Computed values

crystal  space group  theory  remark  result
CuF  F-43m  GGA-PBEsol  -  unit cell volume 109.2 Å³; number of formula units Z 4
Ba2SrWO6  R-3  HSE06  -  unit cell volume (hexagonal axes) 473.1 Å³; number of formula units Z 3
Pd2InGaSn2  P-4m2  TM  -  unit cell volume 124.3 Å³; number of formula units Z 1; volume per atom 20.71 Å³
ZrRh2Si2  I4/mmm  r²SCAN  -  unit cell volume 152.2 Å³; number of formula units Z 2
ZrTi3N4O2  Amm2  LDA  -  unit cell volume 289.7 Å³; number of formula units Z 2
Pb2Cd2S3Se  R-3m  GGA-PBEsol  -  unit cell volume (hexagonal axes, 24 atoms) 554.4 Å³
LaSc2S4Cl  P4/mmm  PET-MAD-S 1.6 (machine-learned potential)  -  unit cell volume (8 atoms) 231.3 Å³; volume per atom 28.91 Å³
orthorhombic CsPbBr3  Pnma  vdW-DF3-opt2  it relaxed far from the starting structure  unit cell volume 779.8 Å³; number of formula units Z 4; volume per atom 38.99 Å³
Ag2GaO4  I4_1/a  MACE-MPA-0 (machine-learned potential)  -  unit cell volume (Z = 4) 334.5 Å³
HgZnPb2Bi4  I-4  r²SCAN  -  unit cell volume 608.4 Å³; number of formula units Z 2
Li3Sb (trilithium antimonide)  Fm-3m  r²SCAN  -  unit cell volume (16 atoms) 279.9 Å³
ScP  Pm-3m  mBEEF  -  unit cell volume (Z = 1) 35.21 Å³
SrB2C2  P4/mbm  r²SCAN  -  unit cell volume (10 atoms) 119.1 Å³
Fr2SiF6  Fm-3m  r²SCAN  -  unit cell volume (36 atoms) 749.9 Å³
YRh3Al2  P6/mmm  optB88-vdW  -  unit cell volume (6 atoms) 102.5 Å³
InGaBi2  P-4m2  MACE-MPA-0 (machine-learned potential)  -  unit cell volume (4 atoms) 118.9 Å³
YB4 (yttrium tetraboride)  P4/mbm  GGA-PBE  -  unit cell volume 203.0 Å³; number of atoms in the cell 20
Ba2ZnV2O8  P21/c  rev-vdW-DF2  -  unit cell volume (52 atoms) 786.8 Å³
TiFe22B6  Fm-3m  r²SCAN  -  unit cell volume (116 atoms) 1217 Å³
O1-cobalt(IV) oxide  P-3m1  PBE+D3(BJ)  doubtful: the pseudopotential, basis or grid may have caused an error  unit cell volume 29.82 Å³; number of atoms in the cell 3
Na2NiO2  I4/mmm  PET-OMat-S (machine-learned potential)  not the ground state  unit cell volume 144.8 Å³; number of formula units Z 2
Bi2Te2Se  R-3m  SevenNet-l3i5+D3(BJ) (machine-learned potential)  -  unit cell volume (hexagonal axes, 15 atoms) 474.8 Å³
C (carbon)  Fd-3m  optB88-vdW  -  unit cell volume (8 atoms) 46.81 Å³; volume per atom 5.851 Å³
Ag3In2(PO4)3  R-3c  HSE06  -  unit cell volume (hexagonal axes) 1675 Å³; number of formula units Z 6
SrIr3B2  P6/mmm  OFR2  -  unit cell volume (6 atoms) 82.02 Å³
In2PBi  P3m1  r2SCAN+SOC  -  unit cell volume 381.5 Å³; number of formula units Z 3
PbTi2SnS6  P4/mmm  MACE-MPA-0 (machine-learned potential)  -  unit cell volume (10 atoms) 212.4 Å³
HgAlSBr  P3m1  PET-MAD-S 1.6+D3(BJ) (machine-learned potential)  -  unit cell volume 108.0 Å³; number of formula units Z 1
MgHgS2  Cm  LDA  -  unit cell volume 374.8 Å³; number of formula units Z 4
Cd2SnMgS4  Pmm2  GGA-PBE  -  unit cell volume (8 atoms) 233.8 Å³
ScGaAlN3  P3m1  MACE-MPA-0+D3(BJ) (machine-learned potential)  -  unit cell volume (Z = 1) 58.19 Å³
ZrPd2Au  I4/mmm  LDA  -  unit cell volume (8 atoms) 127.9 Å³; volume per atom 15.99 Å³